Simulation summary

Calculations on 193Ir Mössbauer spectroscopy of CaIr2P (I41/amd) with r2SCAN yield an average isomer shift relative to Ir metal of 0.66 mm/s.

With r²SCAN with spin-orbit coupling, by independent particles and with the shift to HSE06's gap, at long wavelengths, we obtain for Na16In4GeTe12 (I23) (gap: HSE06, wavelength: 248, thickness: 500) an independent-particle refractive index with SOC in the long-wavelength limit of 2.51 and an independent-particle birefringence in the long-wavelength limit including SOC of 0.000.

With r²SCAN+U, we obtain for Mg2Mn(PO4)2(011) surface (P21/c) (outermost layer O, subsurface Mg, O, P and O, from the bulk band edges) a CBM depth below vacuum of 2.50 eV.

Calculations on orthorhombic NiGe (001) on top of tetragonal NiSi3P4 (100) with r²SCAN+rVV10 (remark: this method failed a lab check: work of separation) yield a separation work of 2.01 J m⁻².

With rVV10, we obtain for GeBi2SeTe3 (R3m) ((11-20) plane strained biaxially by +3.6%, remaining dimensions unchanged) (remark: without LO-TO splitting) a highest-frequency Γ mode without LO–TO splitting of 160 1/cm.

Calculations on HgSc2Se2Te2 (C2) (+1.5% biaxial strain parallel to (001)) with PBEsol yield a frequency of the lowest Γ-point optical mode (negative values denote imaginary frequencies) of 22.17 1/cm, a ⟨ε_∞⟩ of 8.582 and a directionally averaged long-wavelength refractive index of 2.929.

With r2SCAN, we obtain for Cu2GaAlO4 (P-3m1) (calculated at 300 K) a median mean free path of heat-carrying phonons of 160 nm, a median heat-carrier speed of 4.1 km s⁻¹ and a median heat-carrier lifetime of 37 ps.

With GAM, we obtain for NbCo4Mo5 (P4/mmm) (remark: doubtful) a density of states within about 0.2 eV of the Fermi energy of 1.103 states/eV per atom.

Calculations on TiPd8Al2 (C2/m) with r2SCAN yield a CIE L* of 85, a CIELAB a* of -1, a b* (CIELAB color) of 2 and a colour coordinate C* (CIELAB) of 3.

Calculations on Al4C2SSe (I-4) (+1.8% [100]/[001] shear strain) with r2SCAN yield a calculated E_g of 1.84 eV.

With r2SCAN, we obtain for Au4Zn (I4/m) a reflectance dip wavelength of 460 nm and a reflectivity at the dip of 42 %.

With r²SCAN+rVV10 shifted to the HSE06 gap, we obtain for Rb2Pm2HfTe6 (C2/m) (remark: 4f levels left out) a calculated absorption onset energy minus bandgap of 0.71 eV, a direct absorption onset at α = 10 μm⁻¹ of 2.33 eV, an α_direct at λ = 589 nm of 0.00 per μm and an ideal solar cell efficiency for a 0.5 μm thick absorber with direct absorption only of 11.5 %.

Calculations on Y3AsTe3 (P63/m) with r²SCAN+rVV10 yield a bulk modulus B of 34 GPa.

With r2SCAN, we obtain for RbBe2B2O4(BO3) (Pmn21) a convex hull distance ΔE_hull of 18 meV atom⁻¹, a crystal binding energy relative to isolated atoms of 6.29 eV per atom and a density of 2.75 g/cm³.

Calculations on NaLi2CeSb2 (P-3m1) with r2SCAN yield a total magnetic moment per atom of 0.00 μB per atom.

With r²SCAN+D3(BJ)-ATM, we obtain for BaLu2O4 (Fd-3m) a frequency of the lowest Γ-point optical mode (negative values denote imaginary frequencies) of 84.94 1/cm, a ⟨ε_∞⟩ of 3.785, a directionally averaged long-wavelength refractive index of 1.946 and a signed birefringence (n_ε − n_ω) of 0.000.

Calculations on TaCuAl2 (P4/mmm) with r2SCAN yield a density of 8.444 g/cm³, a mean nearest-neighbour (NN) spacing of 2.730 angstrom, a unit-cell parameter a of 3.940 angstrom, a unit cell dimension c of 3.782 angstrom and a mean Al-site bond distance (CN = 12) of 2.749 angstrom.

Calculations on V2WAl (P4/mmm) with r2SCAN yield a Drude plasma frequency of 3.48 eV, a root-mean-square Fermi velocity of 2.90 ×10⁵ m/s, a ρ_0 × λ of 13.6 ×10⁻¹⁶ Ω m², a minimum unscreened plasma frequency of 3.20 eV, a maximum Drude plasma frequency of 3.98 eV and a resistivity–mean free path product along the best axis of 11.9 ×10⁻¹⁶ Ω m².

With r2SCAN, we obtain for LaAl12 (I4/mmm) (remark: metallic, and in good metals electrons carry most of the heat) a Pugh's ductility index (B/G) of 2.35, a longitudinal sound velocity of 6.26 km s⁻¹, a S-wave velocity V_S of 3.26 km s⁻¹, an average sound speed v_avg of 3.65 km s⁻¹, a Debye temperature T_D of 417 K and a lower limit of lattice thermal conductivity of 1.0 W m⁻¹ K⁻¹.

With HSE06 with spin–orbit coupling, we obtain for electron transport in NaInO2 (R-3m) a Seebeck coefficient at 900 K and a carrier concentration of 1e+18 cm⁻³ of -485 μV/K, a Seebeck coefficient at 900 K and a carrier concentration of 1e+19 cm⁻³ of -290 μV/K and a Seebeck coefficient at 900 K and a carrier concentration of 1e+20 cm⁻³ of -119 μV/K.

Calculations on Rb2KTl3F6 (C2/m) with r2SCAN yield a mean Rb Bader volume of 25.4 Å3, a mean K Bader volume of 19.4 Å3, a mean Tl Bader volume of 29.2 Å3 and a mean F Bader volume of 16.6 Å3.

With r2SCAN, we obtain for Tb3Ni13B2 (P6/mmm) an intensity reflection coefficient at 450 nm of 59 %, an intensity reflection coefficient at 550 nm of 62 %, an intensity reflection coefficient at 633 nm of 62 % and an intensity reflection coefficient at 650 nm of 62 %.

With r2SCAN, we obtain for Li2CdSn (Fm-3m) an EPC constant λ of 0.90, a relative contribution of the three lowest phonon branches to λ of 70 %, a superconducting transition temperature of 3.0 K, an anisotropic superconducting transition temperature of 3.2 K, a T_c^McMillan of 3.5 K and a Tc (Allen-Dynes) of 3.7 K.

Calculations on MgGeS3 (C2/c) with SCAN (remark: doubtful: it includes the strain energy of another functional's geometry) yield a formation energy per atom of -0.87 eV per atom.

Calculations on Ni2Ge (P63/mmc) with HISS yield a density of states within about 0.4 eV of the Fermi energy of 0.347 states/eV per atom.

Calculations on TlBa2CuHgO5 (I4mm) with HSE06 yield a high-frequency dielectric constant of 6.93, a RI of 2.63, a birefringence Δn of 0.173, a below-gap reflectance of 0.202 and an electronic contribution to the polarizability of 28.0 Å³ per formula unit.

With r2SCAN, we obtain for LaAuAl (Pnma) an electron occupation of the 5d subshell per lanthanum atom of 2.3, a centroid of the occupied La 5d PDOS (E_F = 0) of -2.28 eV, an electron occupation of the 4f subshell per lanthanum atom of 0.2, a centroid of the occupied La 4f PDOS (E_F = 0) of -1.82 eV, an electron occupation of the 5d subshell per gold atom of 9.5 and a centroid of the occupied Au 5d PDOS (E_F = 0) of -5.12 eV.

With r2SCAN, we obtain for Sr8Pd2Au (C2/m) an elastic stiffness C44 of 8.7 GPa, an elastic stiffness C55 of 13.1 GPa, an elastic stiffness C66 of 15.1 GPa, an elastic stiffness C15 of -4.2 GPa, an elastic stiffness C25 of 1.1 GPa and an elastic stiffness C35 of 1.1 GPa.

Calculations on cubic La (111) on top of orthorhombic RuGa2 (010) with r²SCAN+rVV10 (remark: this method failed a lab check: work of separation) yield a separation work of 3.05 J m⁻².

With r2SCAN, we obtain for CsKSnO3 (Cmcm) an electron effective mass along the c axis of 0.36 m_e, an electron mass parallel to the b-axis of 0.45 m_e and an electron effective mass along a of 0.54 m_e.

With r2SCAN, we obtain for CdSiAsP (I212121) a modulus of hydrostatic compression of 75.1 GPa.

Calculations on Ni5Si (Cmmm) with r2SCAN yield a percent a-axis strain at 1% volumetric strain of 0.34, a percent change in lattice parameter b per 1% change in volume of 0.31 and a percentage change in lattice constant c for a volume change of 1% of 0.36.